Task: estimate the r2SCAN+rVV10 result for CuNb4C2S4 [P3m1, #156].
Answer: cell volume 167.8 Å³, number of atoms in the cell 11 and volume per atom 15.25 Å³

Task: estimate the PET-MAD-S 1.6 (machine-learned potential) result for ordered VSe0.5S0.5 [P-6m2, #187].
Answer: volume of the conventional unit cell 57.27 Å³ and number of atoms in the cell 4

Task: estimate the r2SCAN+rVV10 result for Pd2SbTe2 [P6_3/mmc, #194].
Answer: unit cell volume (10 atoms) 228.9 Å³

Task: estimate the DFT (r2SCAN) result for Y2Mn3NiSi4 [P-4m2, #115] (remark: doubtful).
Answer: unit cell volume 157.9 Å³ and number of atoms in the cell 10

Task: estimate the HISS result for CoNi4Cu3 [P2/m, #10] (remark: doubtful).
Answer: volume of the conventional unit cell (8 atoms) 95.95 Å³

Q: What does PET-OMat-S (machine-learned potential) give for Pt4SiGe [P-6m2]?
A: The volume of the unit cell is 93.57 Å³ and the number of formula units Z is 1.

Q: What does DFT (PBEsol) give for LiGa3As2Te2 [P-4m2, #115]?
A: The unit cell volume (Z = 1) is 205.0 Å³.

Task: estimate the HSE06+D3 result for SiSe2 [P2_1/c, #14].
Answer: volume of the conventional unit cell 299.9 Å³ and number of formula units Z 4

Task: estimate the DFT (PBE) result for WTi3O8 [C2/m].
Answer: unit-cell volume 263.2 Å³ and number of formula units Z 2

Task: estimate the GFN1-xTB (tight binding) result for Ga2AlAs3 [Imm2, #44].
Answer: cell volume V (12 atoms) 278.5 Å³ and volume per atom 23.20 Å³

Task: estimate the DFT (r2SCAN) result for Ni2RuIrAl4 [R-3m, #166].
Answer: cell volume V (hexagonal axes, 24 atoms) 303.8 Å³

Task: estimate the DFT (r2SCAN) result for CaCo2PtSi2 [Imma].
Answer: cell volume V 346.1 Å³ and number of formula units Z 4

Task: estimate the DFT (r2SCAN) result for RbTaMoO6 [Imma, #74].
Answer: volume of the conventional unit cell (36 atoms) 554.8 Å³

Q: What does DFT-LDA give for rock-salt CdTe [Fm-3m]?
A: The volume of the conventional unit cell (Z = 4) is 212.5 Å³.

Q: What does DFT (r2SCAN) give for PtZnSi [Pnma, #62]?
A: The unit-cell volume (Z = 4) is 189.6 Å³ and the volume per atom is 15.80 Å³.

Q: What does DFT (PBEsol) give for bcc Mo?
A: The cell volume (2 atoms) is 30.71 Å³ and the volume per atom is 15.35 Å³.

Q: What does r2SCAN+D4 give for PH2I2 [C2, #5]?
A: The unit cell volume (Z = 4) is 516.6 Å³.

Task: estimate the r2SCAN+rVV10 result for Bi4Te2O9Br2 [P4mm].
Answer: unit cell volume 282.4 Å³ and number of formula units Z 1

Q: What does DFT (r2SCAN) give for Ba3PdO4 [I4/mmm, #139]?
A: The unit cell volume is 290.1 Å³, the number of formula units Z is 2 and the volume per atom is 18.13 Å³.

Task: estimate the PBE+U result for Ba4SrV5O14 [P-3m1, #164].
Answer: volume of the conventional unit cell 358.1 Å³, number of atoms in the cell 24 and volume per atom 14.92 Å³

Task: estimate the DFT (PBE) result for AuCu3Sn4 [P2/m, #10].
Answer: unit cell volume (8 atoms) 166.9 Å³

Task: estimate the DFT-LDA result for Sb4Te4SeS [P2/m, #10].
Answer: volume of the conventional unit cell 285.8 Å³ and number of formula units Z 1

Task: estimate the r2SCAN+rVV10 result for downeyite (SeO2).
Answer: unit-cell volume (24 atoms) 347.5 Å³

Q: What does PET-OMAD-S (machine-learned potential) give for GaAl2P3 [C222]?
A: The conventional cell volume is 488.5 Å³ and the number of atoms in the cell is 24.